Computed values

compound	symmetry	functional	remark	magnetic moment per formula unit [μB]
ZnCrF6	R-3, no. 148	B1WC	-	2.0
Ca2Rh12Sn7	P-6	r²SCAN	-	0.00
nickel(II) oxide (NiO)	P3m1, no. 156	AM05	another spin order may be lower	1.81
Tl2YSbS4	P2/c, no. 13	r²SCAN	-	0.00
SnIr2O7	Pm, no. 6	r²SCAN+rVV10	the magnetic order is undecided	0.31
Cu7V6O19	P-1, no. 2	r²SCAN+U+rVV10	-	0.00
PdPtNi3	Pm, no. 6	HSE06	doubtful: the cells may be in different spin or electronic states, so their differences needn't come from the stated change; another spin order may be lower	3.69
lithium hexafluoroplumbate (Li2PbF6)	P-31m, no. 162	PBE	-	0.00
K2Al2Sb2O9	P-3c1, no. 165	r²SCAN	-	0.00
Pd5InAs	P4/mmm, no. 123	r²SCAN	-	0.00
Ca2GeSiN4	Pc, no. 7	r²SCAN	-	0.00
Ba3Mg4Si4	I4/mmm	PBE	-	0.00